DFT results

formula, space group, method, result
Ba2EuPuO6, P21/c, r²SCAN, cell volume V 333.0 Å³; number of formula units Z 2
Sr3CaHF7, No. 38, SevenNet-0 (machine-learned potential), unit cell volume 387.5 Å³; number of formula units Z 2
Ni2Zn3, I4/mmm, r²SCAN, unit cell volume 121.0 Å³; number of formula units Z 2
SnGeSi2O8, No. 10, PBE, conventional cell volume 114.3 Å³; number of formula units Z 1
NdAg2Zn2(AsO4)3, I41/acd, r²SCAN, volume of the unit cell 1974 Å³; number of formula units Z 8
BaPbHfNbO6, No. 119, PBEsol, unit-cell volume 273.8 Å³; number of atoms in the cell 20
CdV2Se4, C2/m, PBEsol, volume of the unit cell 269.2 Å³; number of atoms in the cell 14
Ba2Fe6O11, No. 146, r²SCAN+U, "cell volume (hexagonal axes, Z = 3) 835.6 Å³"
Zr2Ti2CuAg, P4mm, HSE06, unit cell volume 109.9 Å³; number of atoms in the cell 6; volume per atom 18.32 Å³
TaCoSi, No. 216, r²SCAN, unit cell volume 174.9 Å³; number of formula units Z 4
BaAuSb, No. 194, r²SCAN, unit cell volume (6 atoms) 188.0 Å³
TaOs4Al3, No. 123, r²SCAN, unit cell volume 113.1 Å³; number of formula units Z 1